Simulation summary

crystal  space group  functional  result
LaRu2AlInB  P4mm  PBEsol+DMFT  Sommerfeld parameter γ 5.244 mJ/(mol K²)
MnAl2Se3S  P1  DFT (r2SCAN)  vib. entropy (50 K) 25.9 J/(mol K); vib. entropy (100 K) 74.2 J/(mol K); vib. entropy (200 K) 156.8 J/(mol K); vib. entropy (298 K) 216.3 J/(mol K); vib. entropy (600 K) 331.1 J/(mol K); vib. entropy (1000 K) 418.6 J/(mol K)
CaPtOF2  Pmm2  PET-OMat, harmonic, at constant volume, on a structure that the potential relaxed and DFT didn't  lattice specific heat Cv at 298 K (harmonic phonons, ML potential) 106.0 J/(mol K)
Sr2PdAu2  C2/m  DFT (r2SCAN)  energy above hull (E_hull) 18 meV/atom; cohesive energy 3.66 eV/atom; density of states at the Fermi level 0.34 per eV per atom; unenhanced Sommerfeld coefficient γ 4.00 mJ/(mol K²); crystallographic density Dx 8.43 g/cm^3; formation enthalpy with spin-orbit coupling -0.745 eV/atom